MgGeAs2 (I-42d) | G₀W₀@HSE06 | lowest direct HSE06+G0W0 bandgap 1.85 eV | smallest vertical gap relative to the band gap E_g, both from HSE06-based G₀W₀ 0.00 eV